Simulation summary

Br6Cl2FeLi6 (space group I4/mmm, tetragonal); r2SCAN+U shifted to the HSE06 gap; energy at which direct absorption first reaches 10 per micrometre 5.25 eV; α_direct at λ = 589 nm 0.00 per μm; ideal solar cell efficiency for a 0.5 μm thick absorber with direct absorption only 0.0 %
elpasolite-type F6H8InN2Na; r2SCAN shifted to the HSE06 gap; energy at which direct absorption first reaches 10 per micrometre 8.22 eV; α_direct at λ = 589 nm 0.00 per μm; ideal solar cell efficiency for a 0.5 μm thick absorber with direct absorption only 0.0 %
Cl6Cs2S (space group Fm-3m, cubic); r2SCAN+rVV10 shifted to the HSE06 gap; energy at which direct absorption first reaches 10 per micrometre 3.20 eV; α_direct at λ = 589 nm 0.00 per μm; ideal solar cell efficiency for a 0.5 μm thick absorber with direct absorption only 2.9 %
BaF7Nb (space group Pa-3, cubic); r2SCAN shifted to the HSE06 gap; energy at which direct absorption first reaches 10 per micrometre 7.21 eV; α_direct at λ = 589 nm 0.00 per μm; ideal solar cell efficiency for a 0.5 μm thick absorber with direct absorption only 0.0 %
F6Fr2NaY (space group Fm-3m, cubic); r2SCAN shifted to the HSE06 gap + spin-orbit coupling; energy at which direct absorption first reaches 10 per micrometre 9.12 eV; α_direct at λ = 589 nm 0.00 per μm; ideal solar cell efficiency for a 0.5 μm thick absorber with direct absorption only 0.0 %
O7Rh2Zr2 (space group Fd-3m, cubic); r2SCAN shifted to the HSE06 gap; energy at which direct absorption first reaches 10 per micrometre 3.81 eV; α_direct at λ = 589 nm 0.00 per μm; ideal solar cell efficiency for a 0.5 μm thick absorber with direct absorption only 1.2 %
Al6O12SSr4 (space group I-43m, cubic); r2SCAN shifted to the HSE06 gap; energy at which direct absorption first reaches 10 per micrometre 5.76 eV; α_direct at λ = 589 nm 0.00 per μm; ideal solar cell efficiency for a 0.5 μm thick absorber with direct absorption only 0.0 %
BiBr6Cs2Li (space group Fm-3m, cubic); r2SCAN shifted to the HSE06 gap + spin-orbit coupling; energy at which direct absorption first reaches 10 per micrometre 3.26 eV; α_direct at λ = 589 nm 0.00 per μm; ideal solar cell efficiency for a 0.5 μm thick absorber with direct absorption only 3.2 %